Computed values

r²SCAN predicts that the Ti-Nb-V-Co compound Ti8NbVCo2 (I4/mmm) ((001) in-plane biaxial strain of +2%) has a density of states within about 0.4 eV of the Fermi energy of 1.494 states/eV per atom. r²SCAN+rVV10 predicts that sodium cerium copper telluride (Na2CeCu2Te4) (C2/m) has an elastic constant C11 of 48.8 GPa, an elastic constant C12 of 24.8 GPa, an elastic constant C13 of 11.7 GPa, an elastic constant C22 of 67.7 GPa, an elastic constant C23 of 23.5 GPa and an elastic constant C33 of 45.2 GPa.